Computed values

## W3MoSe8 (space group P-6m2), temp. 600 K
r2SCAN+rVV10 results
median free path (heat carriers): 64 nm
median speed (heat carriers): 2.6 km/s
median lifetime (heat carriers): 22 ps

## Ce2AsCl2I (space group P4mm), +2% uniaxial strain parallel to [001]
DFT (PBEsol) results
mean transverse strain: -0.544 %

## lead titanate (space group C2/c), thallium substitutional on lead, in the growth limit that most favours this defect
r2SCAN with HSE06 band edges results
formation energy with Fermi level at valence band top (charge +1): -0.02 eV
formation energy with Fermi level at valence band top (charge -1): 1.96 eV

## Sb4P3S (space group Pm)
r2SCAN+rVV10 results
density: 5.45 g/cm³
energy above competing phases: 149 meV/atom
cohesive energy: 3.02 eV/atom
states at Fermi level: 0.29 per eV per atom

## Mg2Ni (space group I4/mcm)
DFT (PBEsol) results
lowest optical phonon at the zone centre (negative if imaginary): -56.97 cm⁻¹

## Ti4Fe5Ga (space group P4/mmm), (110) slab, 6.2 Å slab
DFT (PBEsol) results
work function: 4.65 eV

## BaAg2GeSeS3 (space group Cm)
r2SCAN+rVV10 results
energy of formation: -0.91 eV/atom

## Zr2AgCu (space group P4/mmm)
DFT (r2SCAN) results
lowest optical phonon at the zone centre (negative if imaginary): 98.78 cm⁻¹

## Fe2GeO5 (space group P-1)
r2SCAN+U and HSE06 results
strongest infrared line: 724 cm-1
strongest infrared line's intensity: 578 km/mol
total infrared intensity: 7281 km/mol
highest polar longitudinal frequency: 851 cm-1

## double perovskite Ba2LuIrO6
DFT (PBEsol) results
density of states within about 0.4 eV of the Fermi level: 0.408 states/eV per atom
spin polarisation near the Fermi level: -32.41 %
largest spin moment on one atom: 0.900 μB

## ZrTiSbP (space group P63mc)
DFT (r2SCAN) results
nearest neighbours (Ti–P): 2.47 Å
nearest neighbours (Zr–P): 2.59 Å
nearest neighbours (Ti–Sb): 2.82 Å

## CsAsP2Se7 (space group C2)
r2SCAN+rVV10 results
hole mass (along b): 1.4 m_e
hole mass (at 6° from [10−1]): 1.8 m_e
hole mass (at 23° from [101]): 2.2 m_e

## Cu7Ni (space group Fm-3m)
DFT (r2SCAN) results
density of states within about 0.4 eV of the Fermi level: 0.357 states/eV per atom

## Ag2InBS4 (space group I-4)
DFT (r2SCAN) results
energy of formation: -0.45 eV/atom

## CaRh2O4 (space group Pnma)
r2SCAN + spin-orbit coupling results
remark: The undoped crystal's own electrons and holes change the coefficient by 10 μV/K or more up to 10¹⁹ per cm³ at 900 K, and the second set's often at heavier doping and lower temperature too. Those values, of which some even have their sign reversed, hang on the gap, and on giving electrons and holes the same relaxation time. r2SCAN usually makes a gap too narrow. HSE06 gives these bands a gap of 2.76 eV; The holes are so heavy that they may hop rather than move in bands, which the calculation assumes
undoped Seebeck coefficient (a, 900 K): -679 μV/K
undoped Seebeck coefficient (b, 900 K): -545 μV/K
undoped Seebeck coefficient (c, 900 K): -624 μV/K

## Ti6IrGa5 (space group Immm)
DFT (r2SCAN) results
elastic constant (C11): 198 GPa
elastic constant (C12): 113 GPa
elastic constant (C13): 103 GPa
elastic constant (C22): 206 GPa
elastic constant (C23): 88.8 GPa
elastic constant (C33): 207 GPa

## Na2MgSbBr (space group P-3m1), interstitial H
r2SCAN, against HSE06's band edges results
defect's donor level, below the conduction-band bottom: 1.20 eV
defect's deepest level, from the nearer band edge: 0.36 eV
defect's acceptor level, above the valence-band top: 0.36 eV
formation energy of interstitial H⁺ at the valence-band top: 0.86 eV

## La2Zn4GaGe3 (space group P-4m2)
DFT (r2SCAN) results
nearest neighbours (Zn–Ge): 2.45 Å
nearest neighbours (Zn–Ga): 2.55 Å
nearest neighbours (La–Zn): 3.33 Å

## In3WO6 (space group R3)
r2SCAN+U results
bulk modulus: 174 GPa

## Zr3Ti2Au3 (space group P63/mcm)
DFT (r2SCAN) results
states at the Fermi level per eV per atom of its element (Zr 4d): 0.85
states at the Fermi level per eV per atom of its element (Ti 3d): 1.08
states at the Fermi level per eV per atom of its element (Au 5d): 0.12

## KNb8O14 (space group P-3m1)
DFT (r2SCAN) results
density: 5.99 g/cm³
energy above competing phases: 40 meV/atom
cohesive energy: 6.63 eV/atom
states at Fermi level: 0.40 per eV per atom

## GeV2O6 (space group P-1), temp. 600 K
r2SCAN+U results
frequency below which heat is carried (50%): 103 cm-1
frequency below which heat is carried (90%): 328 cm-1

## ZrAu (space group P4/nmm), (101) surface, 12.2 Å film
DFT (r2SCAN) results
work function: 4.49 eV

## Ca9Zr5Sn4N18 (space group C2/m), (110) slab
r2SCAN+rVV10 results
surface energy: 1.17 J/m2

## Ce(001) on Ta2C(01−11) (anti-CdI2 structure)
r2SCAN+rVV10 results
work of separation: 3.12 J/m²
work of adhesion (at most twice the metal's surface energy): 2.92 J/m²
contact angle: 0 degrees
spacing: 2.47 Å

## HgAsP (space group P3m1)
r2SCAN and r2SCAN+rVV10 results
remark: signs depend on the cell's orientation
Pockels coefficient (r33): 2.65 pm/V
Pockels coefficient (r13): -0.63 pm/V
Pockels coefficient (r22): -0.61 pm/V
Pockels coefficient (r51): -0.50 pm/V

## Zr0.5Bi0.28Ti0.22O1.86 glass
r2SCAN+rVV10 results
remark: a learned potential made the glass
harmonic heat capacity (100 K): 0.162 J/(g K)
harmonic heat capacity (150 K): 0.242 J/(g K)
harmonic heat capacity (200 K): 0.304 J/(g K)
harmonic heat capacity (250 K): 0.350 J/(g K)
harmonic heat capacity (300 K): 0.382 J/(g K)
harmonic heat capacity (400 K): 0.422 J/(g K)

## Ga7Ti8AsF48 (space group P-1)
r2SCAN+U results
shear modulus: 31 GPa
Young's modulus: 69 GPa

## Pb2Be4O7 (space group P63mc)
DFT (PBEsol) results
calculated least direct gap: 2.60 eV

## Li4CrRhO6 (space group P1)
r2SCAN+U results
calculated least direct gap: 0.37 eV

## Ca3Mg4Ag4 (space group Immm)
DFT (r2SCAN) results
colour CIELAB (L*): 90
colour CIELAB (a*): 3
colour CIELAB (b*): 2
colour CIELAB (C*): 4

## anti-Ruddlesden–Popper Ca4Bi2O
r2SCAN+rVV10 results
bulk modulus: 51 GPa